DFT results

formula  symmetry  theory  remark  result
rhombohedral K3As7  R3m  r2SCAN+rVV10  -  volume of the unit cell (hexagonal axes) 1010 Å³; number of formula units Z 3
orthorhombic CuF2  Cmce  rVV10  not the ground state  volume of the conventional unit cell 142.4 Å³; number of formula units Z 4
α-GaF3  -  PBEsol  -  conventional cell volume (hexagonal axes, 24 atoms) 282.9 Å³
Sb2SeTe2  R3m  PBE+D3(BJ)  -  unit-cell volume (hexagonal axes) 442.9 Å³; number of formula units Z 3
tetragonal HfZr3S8  P-4m2  GFN1-xTB (tight binding)  -  unit-cell volume 252.5 Å³; number of formula units Z 1; volume per atom 21.04 Å³
tetragonal ZrMoGe2Sb2  P4mm  HSE06  -  unit cell volume 115.0 Å³; number of atoms in the cell 6
rhombohedral Mg2Mn2S3Te  R3m  r²SCAN  -  unit cell volume (hexagonal axes, 24 atoms) 597.0 Å³; volume per atom 24.87 Å³
hexagonal Ru2Pt  P63/mmc  r²SCAN  -  unit cell volume 84.86 Å³; number of atoms in the cell 6
orthorhombic La13Sc3  Amm2  r²SCAN  -  cell volume (Z = 2) 1144 Å³
AuNi2Si  Fm-3m  r²SCAN  -  cell volume 200.6 Å³; number of atoms in the cell 16
monoclinic TaWReS6  Cm  rVV10  -  cell volume V (18 atoms) 337.9 Å³; volume per atom 18.77 Å³
monoclinic Be2Si2PSb3  C2  PET-OMat-S (machine-learned potential)  -  unit cell volume (16 atoms) 363.3 Å³; volume per atom 22.71 Å³
rhombohedral Ag3Rh4O8  R-3m  r²SCAN  -  cell volume (hexagonal axes, Z = 3) 609.3 Å³; volume per atom 13.54 Å³
monoclinic ordered CdAs0.5P1.5  Pc  r2SCAN+rVV10  -  conventional cell volume (12 atoms) 289.2 Å³
tetragonal Ti3Pd5  P4/mmm  MEAM (force field)  -  unit cell volume 121.8 Å³; number of formula units Z 1
trigonal CdHg4Zn3Te8  P3m1  PBEsol  -  cell volume 511.7 Å³; number of formula units Z 1